Simulation summary

Rb3Ce2AcTe6 (space group C2/m)
functional: r2SCAN+rVV10
E above hull: 3 meV/atom
atomisation energy per atom: 4.20 eV per atom
mass density: 5.18 g/cm3
formation energy E_f calculated with spin–orbit coupling (SOC): -1.687 eV per atom

β-GeS2 (space group P21/c)
functional: r2SCAN+rVV10
E above hull: 8 meV/atom
atomisation energy per atom: 3.80 eV per atom
mass density: 2.93 g/cm3
experiment: density = 2.89 g/cm³ (high-temperature form, single crystal, measured density); GeS2 (phase not stated): cohesive energy = 3.63 eV per atom (heats of formation)